compound; space group; system; theory; remark; result
a-Ge₀.₃As₀.₂₁Se₀.₄₉; -; -; r²SCAN+rVV10; a learned potential made the glass; density 4.51 g/cm³
In₂(N₂H₆)F₈·2H₂O; P1̄; -; r²SCAN+rVV10; -; electron effective mass 0.64 m_e
P4/mmm NbIr(110)/Cmcm BaPdS₂(110); -; -; r²SCAN+rVV10; -; "shortest distance across 2.31 Å; interface dipole 1.65 eV"
P63/mmc GaS(0001) on I4/mmm KAgO(110); -; -; r²SCAN+rVV10; -; "work of separation 0.26 J/m²; shortest distance across 3.26 Å; interface dipole 0.79 eV"
Mo-Ru-Co compound Mo₂Ru₃Co₃; Amm2; -; PBEsol; -; volume 12.5 Å³/atom
a-O-Ga (40 at.% Ga, balance O); -; Au dopant on a Ga site (Au_Ga), averaged over sites; HSE06; "this method failed its lab check; a learned potential made the glass"; effective correlation energy U (charge -1) 0.05 eV
cesium uranium iodide (CsUI₆); R3̄; -; r²SCAN+U; -; "mean Bader charge (Cs) 0.87 e; mean Bader charge (U) 2.02 e; mean Bader charge (I) -0.48 e"
Ba-Ca-Zn-Sn compound BaCaZn₂Sn₂; P3̄m1; -; PBEsol; -; bulk modulus 43 GPa
Na2LiVCl6; R3; -; r²SCAN+U shifted to the HSE06 gap; -; "onset of direct absorption at 1 per μm 3.11 eV; calculated onset above band gap 0.14 eV; onset of direct absorption at 10 per μm 4.26 eV; direct absorption at 589 nm 0.00 per μm; efficiency of an ideal solar cell 0.5 μm thick by direct absorption 1.5 %"
Bi2 Ge3 O9; P6₃/m; -; r²SCAN shifted to the HSE06 gap; -; "onset of direct absorption at 1 per μm 5.18 eV; calculated onset above band gap 0.65 eV; onset of direct absorption at 10 per μm 5.67 eV; direct absorption at 589 nm 0.00 per μm; efficiency of an ideal solar cell 0.5 μm thick by direct absorption 0.0 %"
La2Pt4GeSi3; P-4m2; -; r²SCAN; -; states at the Fermi level 0.48 per eV per atom
CaGa2SiP2N2; Fmm2; -; SevenNet-0 (machine-learned potential); doubtful: the cell and its end members may not have kept one structure; energy of mixing from CaGa2SiN4 and CaGa2SiP4 in the I-42m structure 111.0 meV/atom
Hf1 S1 Te1; Aem2; -; BEEF-vdW; doubtful: it includes the strain energy of another functional's geometry; formation energy -1.20 eV/atom
Sc-Pt-Cu compound Sc₂PtCu₂; Immm; -; r²SCAN; -; calculated band gap with spin-orbit coupling 0.00 eV
C₆H₆MnO₆S; Pnma; -; r²SCAN+rVV10 shifted to the HSE06 gap; -; "refractive index at 589 nm (along a) 1.59; refractive index at 589 nm (along b) 2.06; refractive index at 589 nm (along c) 1.87"
Mn-Co-Sn compound Mn₂CoSn; F4̄3m; under uniaxial strain of -2.4% in the [111] direction; PBEsol; "doubtful; without LO-TO splitting"; highest zone-center phonon 265 cm-1
beta-germanium diselenide; -; As dopant on a Ge site (As_Ge), Wyckoff position 4e at (0.16, 0.5, 0.3); HSE06; -; "zero phonon line (electron capture at charge +1) 1.33 eV; relaxation energy (electron capture at charge +1) 0.61 eV; mean phonon energy (electron capture at charge +1) 23 meV; lower bound on the Huang Rhys factor (electron capture at charge +1) 26.2; classical barrier to nonradiative capture (electron capture at charge +1) 0.21 eV; emission peak if radiative (electron capture at charge +1) 0.72 eV"
Ba-Rh-Au compound Ba₆Rh₂Au; C2/m; -; r²SCAN; -; "nearest neighbours (Ba–Rh) 2.79 Å; nearest neighbours (Ba–Au) 3.21 Å"
Ti-Mn-Co compound Ti₂MnCo₃; P6₃/mmc; -; r²SCAN; -; "mean spins with what they induce (Mn) 1.71 μB; mean spins with what they induce (Co) 0.82 μB"
F1 Na3 Te1; Pm3̄m; (001) in-plane biaxial strain of -1.6%; r²SCAN; -; lowest optical phonon at the zone centre (negative if imaginary) 115.3 cm⁻¹
yttrium scandium gallium nitride (Y₂Sc₃GaN₆); P4mm; at 5 GPa; PBEsol; -; volume 11.9 Å³/atom
Mg6 P1 Sb3; Ia3̄; -; r²SCAN+rVV10; -; bulk modulus 47 GPa
double perovskite barium ytterbium niobate; -; -; r²SCAN; -; magnetic moment 0.10 μB/atom
W-Al compound WAl₅; R32; (101̄0) in-plane biaxial strain of +1%; PBEsol; -; "density of states within about 0.2 eV of the Fermi level 0.269 states/eV per atom; energy relative to the unstrained cell 2.638 meV/atom; mean in-plane stress, positive in tension 2.884 GPa"
Ba-Ca-Pt compound Ba₂Ca₆Pt; Fm3̄m; -; r²SCAN; -; "magnetisation 0.026 T; spin polarisation at Fermi level -10 %"
yttrium cobalt gallium carbide (Y₂CoGaC); P4/mmm; -; r²SCAN; -; "field gradient Vzz (Ga) 0.57 ×10²¹ V/m²; field gradient's asymmetry (Ga) 0.00; quadrupole coupling size (Ga) 2.35 MHz; highest NQR line (Ga) 1.18 MHz; field gradient Vzz (C) -2.38 ×10²¹ V/m²; field gradient's asymmetry (C) 0.00"
ZnSnSb₂ (zinc tin antimonide); I4̄2d; -; r²SCAN, corrected for spin-orbit coupling; -; formation energy -0.11 eV/atom
Mo-Ni-Cu compound MoNiCu; I4mm; -; r²SCAN; -; volume 12.5 Å³/atom
double perovskite NaCa₂IO₆; -; F dopant on an O site (F_O), Wyckoff position 4e at (0.26, 0.73, 0.43); r²SCAN with HSE06 band edges; -; "transition level above valence band (+1/0) 3.00 eV; transition level below conduction band (+1/0) 1.89 eV; transition level above valence band (0/-1) 3.35 eV; transition level below conduction band (0/-1) 1.54 eV"
magnesium zinc telluride (MgZn₄Te₅); P3m1; -; r²SCAN+rVV10; -; formation energy -0.62 eV/atom
Ni-Ag-Sn compound Ni₃Ag₃Sn₂; R3̄m; -; MACE-MPA-0 (machine-learned potential); -; lowest optical phonon at the zone centre (negative if imaginary) 46.09 cm⁻¹
Ag-Au-Zn compound AgAuZn₂; P4/mmm; -; r²SCAN; -; "permittivity at 633 nm (ε1) -14; permittivity at 633 nm (ε2) 13"